NaYS2(10-14) [R-3m]/LiBr(100) [Fm-3m] junction by r²SCAN+rVV10 with HSE06 band edges → valence band lineup (NaYS2 measured from LiBr) 0.82 eV, conduction band lineup (NaYS2 measured from LiBr) -2.13 eV